Computed values

Formula  Symmetry  Method  Result
BaNiCuGe  R3m  r2SCAN meta-GGA  electric field gradient V<sub>zz</sub> at Ba -19.1 ×10²¹ V/m²; EFG asymmetry (Ba) 0.00; unsigned quadrupole coupling constant (QCC) of Ba 109 MHz; highest Ba NQR frequency 54.5 MHz; electric field gradient V<sub>zz</sub> at Ni 2.81 ×10²¹ V/m²; EFG asymmetry (Ni) 0.00
La<sub>3</sub>Pt<sub>4</sub>Al<sub>4</sub>  Immm  r2SCAN meta-GGA  electric field gradient V<sub>zz</sub> at Al 1.27 ×10²¹ V/m²; EFG asymmetry (Al) 0.51; unsigned quadrupole coupling constant (QCC) of Al 4.48 MHz; highest Al NQR frequency 1.29 MHz
YScCu2As4  P4mm  r2SCAN meta-GGA  electric field gradient V<sub>zz</sub> at Cu 1.08 ×10²¹ V/m²; EFG asymmetry (Cu) 0.51; unsigned quadrupole coupling constant (QCC) of Cu 5.72 MHz; highest Cu NQR frequency 2.98 MHz
SrAgScSe3  Pnma  r2SCAN meta-GGA  electric field gradient V<sub>zz</sub> at Ag 2.59 ×10²¹ V/m²; EFG asymmetry (Ag) 0.32; electric field gradient V<sub>zz</sub> at Sr 2.45 ×10²¹ V/m²; EFG asymmetry (Sr) 0.30; unsigned quadrupole coupling constant (QCC) of Sr 18.1 MHz; highest Sr NQR frequency 2.99 MHz
SnTeSe<sub>3</sub>  P6<sub>3</sub>mc  r2SCAN+rVV10  electric field gradient V<sub>zz</sub> at Sn -6.50 ×10²¹ V/m²; EFG asymmetry (Sn) 0.00
Y<sub>2</sub>PtCuAl<sub>4</sub>  Amm2  r2SCAN meta-GGA  electric field gradient V<sub>zz</sub> at Cu 2.60 ×10²¹ V/m²; EFG asymmetry (Cu) 0.35; unsigned quadrupole coupling constant (QCC) of Cu 13.8 MHz; highest Cu NQR frequency 7.06 MHz
Fr<sub>4</sub>RuO<sub>4</sub>  I4/m  r2SCAN+rVV10  electric field gradient V<sub>zz</sub> at Fr 23.0 ×10²¹ V/m²; EFG asymmetry (Fr) 0.24; electric field gradient V<sub>zz</sub> at Ru 0.52 ×10²¹ V/m²; EFG asymmetry (Ru) 0.00; unsigned quadrupole coupling constant (QCC) of Ru 5.83 MHz; highest Ru NQR frequency 1.75 MHz
FePt<sub>2</sub>  Immm  r2SCAN meta-GGA  electric field gradient V<sub>zz</sub> at Fe 0.77 ×10²¹ V/m²
TiFeSi  P-62m  r2SCAN meta-GGA  electric field gradient V<sub>zz</sub> at Ti 0.79 ×10²¹ V/m²; EFG asymmetry (Ti) 0.52; unsigned quadrupole coupling constant (QCC) of Ti 4.75 MHz; highest Ti NQR frequency 0.989 MHz; electric field gradient V<sub>zz</sub> at Fe -1.68 ×10²¹ V/m²; EFG asymmetry (Fe) 0.99
SrAt<sub>2</sub>·2H<sub>2</sub>O  C2/c  r2SCAN meta-GGA  electric field gradient V<sub>zz</sub> at Sr 6.12 ×10²¹ V/m²; EFG asymmetry (Sr) 0.67; unsigned quadrupole coupling constant (QCC) of Sr 45.1 MHz; highest Sr NQR frequency 7.25 MHz; electric field gradient V<sub>zz</sub> at O -13.2 ×10²¹ V/m²; EFG asymmetry (O) 0.81
CaCeI<sub>6</sub>  C2/c  r2SCAN+rVV10  electric field gradient V<sub>zz</sub> at Ca 0.172 ×10²¹ V/m²; EFG asymmetry (Ca) 0.74; unsigned quadrupole coupling constant (QCC) of Ca 0.170 MHz; highest Ca NQR frequency 0.034 MHz; electric field gradient V<sub>zz</sub> at Ce 0.47 ×10²¹ V/m²; EFG asymmetry (Ce) 0.08
SrNiGe<sub>2</sub>  R-3m  r2SCAN meta-GGA  electric field gradient V<sub>zz</sub> at Sr 0.71 ×10²¹ V/m²; EFG asymmetry (Sr) 0.00; unsigned quadrupole coupling constant (QCC) of Sr 5.22 MHz; highest Sr NQR frequency 0.870 MHz; electric field gradient V<sub>zz</sub> at Ni -1.13 ×10²¹ V/m²; EFG asymmetry (Ni) 0.00
LaYMn<sub>4</sub>Ge<sub>4</sub>  P4/mmm  r2SCAN meta-GGA  electric field gradient V<sub>zz</sub> at La 0.42 ×10²¹ V/m²; EFG asymmetry (La) 0.00; unsigned quadrupole coupling constant (QCC) of La 2.07 MHz; highest La NQR frequency 0.444 MHz; electric field gradient V<sub>zz</sub> at Y -2.20 ×10²¹ V/m²; EFG asymmetry (Y) 0.00
Cu2HgSiTe2Se2  Fmm2  r2SCAN+rVV10  electric field gradient V<sub>zz</sub> at Te -36.1 ×10²¹ V/m²; EFG asymmetry (Te) 0.88; electric field gradient V<sub>zz</sub> at Se 22.8 ×10²¹ V/m²; EFG asymmetry (Se) 0.14
Sn<sub>3</sub>Ge<sub>2</sub>Te<sub>6</sub>  R-3m  r2SCAN+rVV10  electric field gradient V<sub>zz</sub> at Ge -0.51 ×10²¹ V/m²; EFG asymmetry (Ge) 0.00; unsigned quadrupole coupling constant (QCC) of Ge 2.41 MHz; highest Ge NQR frequency 0.401 MHz
CeThIr<sub>2</sub>P<sub>2</sub>  P-3m1  r2SCAN meta-GGA  electric field gradient V<sub>zz</sub> at Th -17.2 ×10²¹ V/m²; unsigned quadrupole coupling constant (QCC) of Th 1297 MHz; highest Th NQR frequency 389 MHz; electric field gradient V<sub>zz</sub> at P -2.40 ×10²¹ V/m²
FrPH<sub>2</sub>  Pmmn  r2SCAN+rVV10  electric field gradient V<sub>zz</sub> at Fr -5.13 ×10²¹ V/m²; EFG asymmetry (Fr) 0.06; electric field gradient V<sub>zz</sub> at P -12.4 ×10²¹ V/m²; EFG asymmetry (P) 0.80; electric field gradient V<sub>zz</sub> at H 1.77 ×10²¹ V/m²; EFG asymmetry (H) 0.17
Mg<sub>2</sub>Sb  I4/mmm  r2SCAN meta-GGA  electric field gradient V<sub>zz</sub> at Sb -3.97 ×10²¹ V/m²; EFG asymmetry (Sb) 0.00; unsigned quadrupole coupling constant (QCC) of Sb 52.2 MHz; highest Sb NQR frequency 15.6 MHz
RbLi2MnCl6  P1  r2SCAN+U+rVV10  electric field gradient V<sub>zz</sub> at Rb -2.60 ×10²¹ V/m²; EFG asymmetry (Rb) 0.45; unsigned quadrupole coupling constant (QCC) of Rb 8.39 MHz; highest Rb NQR frequency 4.33 MHz; electric field gradient V<sub>zz</sub> at Mn -1.73 ×10²¹ V/m²; EFG asymmetry (Mn) 0.06
TiMoCr<sub>4</sub>  F-43m  r2SCAN meta-GGA  electric field gradient V<sub>zz</sub> at Ti 0.00 ×10²¹ V/m²; electric field gradient V<sub>zz</sub> at Mo 0.00 ×10²¹ V/m²; electric field gradient V<sub>zz</sub> at Cr -2.16 ×10²¹ V/m²; EFG asymmetry (Cr) 0.00; unsigned quadrupole coupling constant (QCC) of Cr 7.82 MHz; highest Cr NQR frequency 3.91 MHz
Bi<sub>2</sub>In<sub>4</sub>S<sub>9</sub>  P-3c1  r2SCAN meta-GGA  electric field gradient V<sub>zz</sub> at Bi 3.91 ×10²¹ V/m²; EFG asymmetry (Bi) 0.00; unsigned quadrupole coupling constant (QCC) of Bi 39.9 MHz; highest Bi NQR frequency 6.65 MHz
Ca<sub>5</sub>Zn<sub>4</sub>In  P4/mmm  r2SCAN meta-GGA  electric field gradient V<sub>zz</sub> at In -7.44 ×10²¹ V/m²; EFG asymmetry (In) 0.00; unsigned quadrupole coupling constant (QCC) of In 139 MHz; highest In NQR frequency 23.1 MHz
Ag<sub>2</sub>Au<sub>2</sub>Zn<sub>3</sub>  C2/m  r2SCAN meta-GGA  electric field gradient V<sub>zz</sub> at Ag -2.13 ×10²¹ V/m²; EFG asymmetry (Ag) 0.88
Ti5B2Se  I4/mcm  r2SCAN meta-GGA  electric field gradient V<sub>zz</sub> at B 0.39 ×10²¹ V/m²; EFG asymmetry (B) 0.45; unsigned quadrupole coupling constant (QCC) of B 0.387 MHz; highest B NQR frequency 0.200 MHz; electric field gradient V<sub>zz</sub> at Se 7.36 ×10²¹ V/m²; EFG asymmetry (Se) 0.00
Y<sub>2</sub>WMnSi<sub>2</sub>C  Cm  r2SCAN meta-GGA  electric field gradient V<sub>zz</sub> at W -22.1 ×10²¹ V/m²; EFG asymmetry (W) 0.71; electric field gradient V<sub>zz</sub> at Mn 3.22 ×10²¹ V/m²; EFG asymmetry (Mn) 0.91; unsigned quadrupole coupling constant (QCC) of Mn 25.7 MHz; highest Mn NQR frequency 6.88 MHz
CsYMgS<sub>3</sub>  Cmcm  r2SCAN+rVV10  electric field gradient V<sub>zz</sub> at Cs 6.72 ×10²¹ V/m²; EFG asymmetry (Cs) 0.07; unsigned quadrupole coupling constant (QCC) of Cs 0.558 MHz; highest Cs NQR frequency 0.119 MHz; electric field gradient V<sub>zz</sub> at Y 4.73 ×10²¹ V/m²; EFG asymmetry (Y) 0.57
EuH<sub>2</sub>  Pnma  r2SCAN meta-GGA  electric field gradient V<sub>zz</sub> at Eu -6.69 ×10²¹ V/m²; EFG asymmetry (Eu) 0.94; unsigned quadrupole coupling constant (QCC) of Eu 146 MHz; highest Eu NQR frequency 39.0 MHz
Ba6P2NS  P21/c  r2SCAN+rVV10  electric field gradient V<sub>zz</sub> at S -1.49 ×10²¹ V/m²; EFG asymmetry (S) 0.98; unsigned quadrupole coupling constant (QCC) of S 2.49 MHz; highest S NQR frequency 1.43 MHz
C<sub>8</sub>H<sub>16</sub>Br<sub>2</sub>S<sub>2</sub>Se  C2/c  r2SCAN+rVV10  electric field gradient V<sub>zz</sub> at Se -93.9 ×10²¹ V/m²; EFG asymmetry (Se) 0.08; electric field gradient V<sub>zz</sub> at S -14.5 ×10²¹ V/m²; EFG asymmetry (S) 0.88; unsigned quadrupole coupling constant (QCC) of S 24.3 MHz; highest S NQR frequency 13.6 MHz
AgAu<sub>3</sub>Zn<sub>8</sub>  Fmmm  r2SCAN meta-GGA  electric field gradient V<sub>zz</sub> at Ag 7.22 ×10²¹ V/m²; EFG asymmetry (Ag) 0.68
LaHf<sub>2</sub>Ir<sub>2</sub>  I4/mmm  r2SCAN meta-GGA  electric field gradient V<sub>zz</sub> at La 7.13 ×10²¹ V/m²; EFG asymmetry (La) 0.00; unsigned quadrupole coupling constant (QCC) of La 35.5 MHz; highest La NQR frequency 7.61 MHz; EFG asymmetry (Hf) 0.00
La2Rh3Ge5  Ibam  r2SCAN meta-GGA  electric field gradient V<sub>zz</sub> at La -2.34 ×10²¹ V/m²; EFG asymmetry (La) 0.60; unsigned quadrupole coupling constant (QCC) of La 11.7 MHz; highest La NQR frequency 2.40 MHz